Calculated properties

1. rhombohedral MgIn2Te4 (magnesium indium telluride) (R-3m): r²SCAN+rVV10 shifted to the HSE06 gap RI at 589 nm (polarization ⊥ c) 3.02, real part of the refractive index for E ∥ c at 589 nm 3.62
2. monoclinic lead magnesium iodide (PbMgI4) (C2/m): r²SCAN+rVV10 shifted to the HSE06 gap index of refraction at 17° to the a-axis for a wavelength of 589 nm 2.34, refractive index along the b axis at 589 nm 2.42, RI at 589 nm (11° from the c axis) 2.51
3. orthorhombic cesium zinc aluminum arsenide (CsZnAlAs2) (Cmme): r²SCAN+rVV10 shifted to the HSE06 gap na(589 nm) 3.11, refractive index along the b axis at 589 nm 2.78, real part of the refractive index for E ∥ c at 589 nm 3.17
4. C16H8F3NS3 (P-1): r²SCAN+rVV10 shifted to the HSE06 gap index of refraction at 28° to the a-axis for a wavelength of 589 nm 1.65, refractive index at 589 nm for light polarized at 9° to b 2.17, RI at 589 nm (36° from the c axis) 2.34
5. tetragonal rubidium actinium tantalum oxide (RbAcTa2O7) (P4/mmm): r²SCAN shifted to the HSE06 gap RI at 589 nm (polarization ⊥ c) 1.95, real part of the refractive index for E ∥ c at 589 nm 2.00
6. monoclinic potassium actinium bismuth selenide (K3Ac2BiSe6) (C2/m): r²SCAN shifted to the HSE06 gap + SOC refractive index at 589 nm normal to the ab plane 2.56, refractive index along the b axis at 589 nm 2.80, na(589 nm) 2.81
7. monoclinic lanthanum hafnium oxide (La2HfO5) (C2/c): r²SCAN shifted to the HSE06 gap refractive index n for 589 nm light polarised almost normal to the a–b plane 2.03, refractive index along the b axis at 589 nm 2.06, index of refraction at 5° to the a-axis for a wavelength of 589 nm 2.06
8. monoclinic LiEuB3S6 (Cc): r²SCAN shifted to the HSE06 gap RI at 589 nm (5° from the c axis) 2.00, refractive index along the b axis at 589 nm 2.30, 589 nm index of refraction with vibration direction approximately normal to (100) 2.32